We ran PBEsol on SnCuGe (space group F-43m) and found that its lowest optical phonon at the zone centre (negative if imaginary) is 120.1 cm⁻¹, its mean linear thermal expansion coefficient at 300 K is 16.70 10⁻⁶/K, its mean Grüneisen parameter at 300 K is 1.976, its heat capacity at constant pressure at 300 K is 75.69 J/(mol K) and its entropy at 298.15 K is 128.16 J/(mol K). When YSc2Cu3 (space group P4/mmm) is calculated with r2SCAN, the energy above hull is 16 meV/atom, the cohesive energy is 4.22 eV/atom, the states at Fermi level is 0.60 per eV per atom, the unenhanced Sommerfeld coefficient is 8.46 mJ/(mol K²) and the density is 5.64 g/cm³. We ran r2SCAN on non-crystalline La25Ni69P6 (remark: a learned potential made the glass) and found that its states at Fermi level is 0.69 per eV per atom and its bare Sommerfeld coefficient is 1.9 ×10⁻⁴ k_B/K per atom. When Bi2SiO5 (space group Cmc21) is calculated with r²SCAN+rVV10, harmonic, the ratio of the lowest phonon gap's upper edge to its lower (1 if there is no gap) by r2SCAN is 1.28, the zero-point energy by r2SCAN is 68.7 meV per atom and the vibrational entropy at 298 K by r2SCAN is 181.6 J/(mol K). When LaPt7Sb2P2 (space group I4/mmm) is calculated with r2SCAN, the energy above hull is 122 meV/atom, the cohesive energy is 5.28 eV/atom, the states at Fermi level is 0.35 per eV per atom, the unenhanced Sommerfeld coefficient is 10.0 mJ/(mol K²), the density is 12.73 g/cm³ and the formation energy with spin-orbit coupling is -0.609 eV/atom. We ran r2SCAN on BaN2 (space group I4/mmm) and found that its entropy at 298.15 K is 82.32 J/(mol K). When Mg6RhBi2 (space group P-62m) is calculated with r2SCAN, the energy above hull is 42 meV/atom, the cohesive energy is 2.54 eV/atom, the states at Fermi level is 0.41 per eV per atom, the unenhanced Sommerfeld coefficient is 8.82 mJ/(mol K²), the density is 5.39 g/cm³ and the formation energy with spin-orbit coupling is -0.283 eV/atom. When Y2AlTe (space group Cmcm) is calculated with r²SCAN+rVV10, the energy above hull is 0.0 meV/atom, the cohesive energy is 4.81 eV/atom, the states at Fermi level is 0.60 per eV per atom, the unenhanced Sommerfeld coefficient is 5.68 mJ/(mol K²), the density is 5.11 g/cm³ and the formation energy with spin-orbit coupling is -1.069 eV/atom. When Co2ZnGe (space group Cmmm) is calculated with PBEsol+DMFT, the electronic heat capacity coefficient γ is 7.936 mJ/(mol K²). When C10H16CdN6NiO2 (space group C2/c) is calculated with r²SCAN+rVV10, the isochoric heat capacity (50 K) is 97 J/(mol K), the isochoric heat capacity (100 K) is 187 J/(mol K), the isochoric heat capacity (200 K) is 299 J/(mol K), the isochoric heat capacity (298 K) is 382 J/(mol K), the isochoric heat capacity (600 K) is 562 J/(mol K) and the isochoric heat capacity (1000 K) is 698 J/(mol K). When AsSe (space group Pmma) is calculated with r²SCAN+rVV10, the energy above hull is 105 meV/atom, the cohesive energy is 2.89 eV/atom, the states at Fermi level is 0.10 per eV per atom, the unenhanced Sommerfeld coefficient is 0.48 mJ/(mol K²) and the density is 4.34 g/cm³. Experiment gives AsSe (monoclinic, P21/c) a density of 4.811 g/cm³. We ran r2SCAN on Sr3PtIn3Ge2 (space group P-62m) and found that its energy above hull is 39 meV/atom, its cohesive energy is 3.60 eV/atom, its states at Fermi level is 0.34 per eV per atom, its unenhanced Sommerfeld coefficient is 7.20 mJ/(mol K²), its density is 6.91 g/cm³ and its formation energy with spin-orbit coupling is -0.709 eV/atom. We ran r²SCAN+rVV10 on IrBr3 (space group C2/m) and found that its isochoric heat capacity (50 K) is 34.4 J/(mol K), its isochoric heat capacity (100 K) is 68.0 J/(mol K), its isochoric heat capacity (200 K) is 89.6 J/(mol K), its isochoric heat capacity (298 K) is 94.8 J/(mol K), its isochoric heat capacity (600 K) is 98.4 J/(mol K) and its isochoric heat capacity (1000 K) is 99.2 J/(mol K). Measurements on IrBr3 (C2/m) find a heat capacity of 25.169 cal/(mol K) (298 K). We ran r2SCAN on ZrV3C (space group Pnma) and found that its energy above hull is 100 meV/atom, its cohesive energy is 5.78 eV/atom, its states at Fermi level is 0.85 per eV per atom, its unenhanced Sommerfeld coefficient is 10.00 mJ/(mol K²) and its density is 6.54 g/cm³. We ran harmonic phonons (r²SCAN+U, with PBEsol+U's Born charges) on CuNi4O5 (space group Cmcm) and found that its vibrational entropy at 298 K by r2SCAN+U is 190 J/(mol K), its harmonic heat capacity at 298 K by r2SCAN+U is 201 J/(mol K), its lowest phonon among the waves that double the cell (negative if imaginary) by r2SCAN+U is 12 cm⁻¹, its ratio of the lowest phonon gap's upper edge to its lower (1 if there is no gap) by r2SCAN+U is 1, its highest phonon at Γ without the LO shift by r2SCAN+U is 580 cm⁻¹ and its most imaginary phonon (negative, or 0 if there is none) by r2SCAN+U is 0 cm⁻¹. We ran r2SCAN on Nb2MnRu (space group Fm-3m) and found that its energy above hull is 121 meV/atom, its cohesive energy is 5.69 eV/atom, its states at Fermi level is 0.82 per eV per atom, its unenhanced Sommerfeld coefficient is 7.72 mJ/(mol K²) and its density is 9.32 g/cm³.